DFT results

Within DFT-r2SCAN, AgZnPO4 in #14 is found to have a percent change of axes for 1 percent of volume (a) of 0.55, a percent change of axes for 1 percent of volume (b) of 0.26 and a percent change of axes for 1 percent of volume (c) of 0.36.

Within DFT-r2SCAN, SrCuSn2 in #63 is found to have a percent change of axes for 1 percent of volume (a) of 0.48, a percent change of axes for 1 percent of volume (b) of 0.25 and a percent change of axes for 1 percent of volume (c) of 0.27.

Within DFT-r2SCAN, CoNiSi4 in #123 is found to have a percent change of axes for 1 percent of volume (a) of 0.33 and a percent change of axes for 1 percent of volume (c) of 0.33.

ordered inverse spinel Mg2SnO4 in #91 was studied in DFT-r2SCAN, where its percent change of axes for 1 percent of volume (a) equals 0.34 and its percent change of axes for 1 percent of volume (c) equals 0.32.

Zr2CN in P4/mmm was studied in DFT-r2SCAN, where its percent change of axes for 1 percent of volume (a) equals 0.33 and its percent change of axes for 1 percent of volume (c) equals 0.33.

Within DFT-r2SCAN, LaAu in #62 is found to have a percent change of axes for 1 percent of volume (a) of 0.46, a percent change of axes for 1 percent of volume (b) of 0.32 and a percent change of axes for 1 percent of volume (c) of 0.21.

Within DFT-r2SCAN, NbNiB in #63 is found to have a percent change of axes for 1 percent of volume (a) of 0.34, a percent change of axes for 1 percent of volume (b) of 0.34 and a percent change of axes for 1 percent of volume (c) of 0.32.